{"compound": "Na3PaI2Cl6", "space_group": "No. 12", "method": "r2SCAN+rVV10", "nearest neighbours (Pa–Cl) [Å]": 2.55, "nearest neighbours (Na–I) [Å]": 2.97}
{"compound": "Ta4SeS", "space_group": "P4mm", "method": "r2SCAN+rVV10", "plasma frequency [eV]": 2.68, "rms Fermi velocity [×10⁵ m/s]": 2.79, "resistivity times mean free path [×10⁻¹⁶ Ω m²]": 22.2, "lowest plasma frequency [eV]": 2.05, "highest plasma frequency [eV]": 2.94, "resistivity times mean free path along best axis [×10⁻¹⁶ Ω m²]": 18.4}
{"compound": "alpha-LiSiON", "method": "r2SCAN", "rms displacement along one axis at 298 K (Li) [Å]": 0.105, "rms displacement along one axis at 298 K (Si) [Å]": 0.057, "rms displacement along one axis at 298 K (O) [Å]": 0.078, "rms displacement along one axis at 298 K (N) [Å]": 0.064}
{"compound": "NbNi7", "space_group": "No. 225", "method": "TM", "remark": "doubtful", "volume [Å³ per atom]": 11}